We ran r²SCAN+DMFT at 600 K with a fixed double counting on Co₄Fe₈Ba₃K₃As₁₂ (space group Cmmm, #65) (double counting: fixed, bands: r2scan, kelvin: 600) and found that its proportion of states on the magnetic ions at the poorer edge of the DMFT band gap, defined as 0 if the gap is absent or set by a broad band is 0.00 %.
We ran r²SCAN+DMFT at 600 K with a fixed double counting on Al₂Mn₃Ge (space group Cmmm, #65) and found that its proportion of states on the magnetic ions at the poorer edge of the DMFT band gap, defined as 0 if the gap is absent or set by a broad band is 0.00 % and its site-averaged persistent magnetic moment μ_Mn in DMFT is 2.37 μ_B.
We ran PBEsol+DMFT at 600 K with a fixed double counting on L12 Ni₃Mn and found that its proportion of states on the magnetic ions at the poorer edge of the DMFT band gap, defined as 0 if the gap is absent or set by a broad band is 0.00 %.
When Fe₈La₂Sr₂Ge₃Si₅ (space group P4mm, #99) (double counting: fixed, bands: pbesol, kelvin: 600) is calculated with PBEsol+DMFT at 600 K with a fixed double counting, the proportion of states on the magnetic ions at the poorer edge of the DMFT band gap, defined as 0 if the gap is absent or set by a broad band is 0.00 %.